Computed values

When CsK$_{2}$Br$_{3}$ in P-3m1 is calculated with r²SCAN+rVV10, the ab-plane hole mass is 3.6 m_e and the m$_{h}$* along c is 3.9 m_e.
We ran DFT (r2SCAN) on K$_{5}$Hf$_{2}$F$_{13}$ in C2/m and found that its hole mass along the b-axis is 10 m_e.